formula; symmetry; case; functional; result
TiC2O6; #14; (001) slab, outermost layer half a plane of O, subsurface C, 2 O, Ti, 2 O, C and 2 O; r²SCAN; "height of occupied surface states above the valence-band maximum (VBM) 0.80 eV; average surface stress (fxx + fyy)/2 (positive in tension) -0.1 N/m"
CrBaF6; #12; (11-1) slab, outermost layer 2 F, subsurface BaCrF2; r²SCAN+U; "height of occupied surface states above the valence-band maximum (VBM) 0.22 eV; average surface stress (fxx + fyy)/2 (positive in tension) 0.8 N/m"
BiLa3O7; #63; (001) slab, outermost layer half a plane of LaBi, subsurface 2 O; r²SCAN; "height of occupied surface states above the valence-band maximum (VBM) 0.72 eV; average surface stress (fxx + fyy)/2 (positive in tension) 0.4 N/m"
alpha-MnMoO4-type VCrO4; -; (110) slab, outermost layer O, subsurface O and Cr; r²SCAN+U; "height of occupied surface states above the valence-band maximum (VBM) 0.19 eV; average surface stress (fxx + fyy)/2 (positive in tension) 1.6 N/m"
VHfO4; #12; (001) slab, outermost layer O, subsurface O and HfV; r²SCAN+U; "height of occupied surface states above the valence-band maximum (VBM) 0.73 eV; lowest empty surface level below the bottom of the conduction band 0.16 eV; average surface stress (fxx + fyy)/2 (positive in tension) 4.4 N/m"
kagome-staircase V2Ni3O8; -; (010) slab, outermost layer half a plane of O, subsurface NiVO2; r²SCAN+U; "height of occupied surface states above the valence-band maximum (VBM) 0.18 eV; lowest empty surface level below the bottom of the conduction band 0.24 eV; average surface stress (fxx + fyy)/2 (positive in tension) -0.1 N/m"
perovskite CrTlO3; -; (121) slab, outermost layer O, subsurface 2 O; r²SCAN+U; "height of occupied surface states above the valence-band maximum (VBM) 0.10 eV; average surface stress (fxx + fyy)/2 (positive in tension) 1.4 N/m"
SrY2O4; Pnma; (001) surface, ending in O over O and Sr; r²SCAN; "height of occupied surface states above the valence-band maximum (VBM) 0.23 eV; lowest empty surface level below the bottom of the conduction band 0.43 eV; average surface stress (fxx + fyy)/2 (positive in tension) -0.3 N/m"
CrCs2H4F10; #14; (011) slab, outermost layer HF (out of HF2), subsurface F (out of HF2) and CsH2F; r²SCAN+U; "height of occupied surface states above the valence-band maximum (VBM) 0.37 eV; average surface stress (fxx + fyy)/2 (positive in tension) 0.1 N/m"
BeB2C2; #59; (231) slab, outermost layer BeB4, subsurface BeC4 and BeB4; r²SCAN; "height of occupied surface states above the valence-band maximum (VBM) 0.88 eV; average surface stress (fxx + fyy)/2 (positive in tension) -0.5 N/m"
double perovskite TaAlCa2O6; -; (010) slab, outermost layer 2 O, subsurface Ca; r²SCAN; "height of occupied surface states above the valence-band maximum (VBM) 1.03 eV; average surface stress (fxx + fyy)/2 (positive in tension) 1.1 N/m"
rutile MgF2; -; (101) slab, outermost layer F, subsurface Mg; r²SCAN; "height of occupied surface states above the valence-band maximum (VBM) 0.59 eV; lowest empty surface level below the bottom of the conduction band 0.36 eV; average surface stress (fxx + fyy)/2 (positive in tension) 0.9 N/m"